First-principles data

Sn2Co2VTa (space group #6) / r²SCAN / magnetic moment: 0.00 μB/formula unit
LaCo2Al (space group R-3m) / mBEEF (remark: other calculations of this phase find no net moment) / total spin moment per formula unit: 3.00 μB
BeMn15MgCa7P16 (space group #1) / r²SCAN / magnetic moment: 5.00 μB/formula unit
Pt7PdS8 (space group #81) / HSE / net moment per formula unit: 0.00 μB